First-principles data

compound  space group  theory  DOS within ~0.2 eV of EF [states/eV per atom]
orthorhombic Ru2CdAl3  Cmmm  DFT-LDA  0.339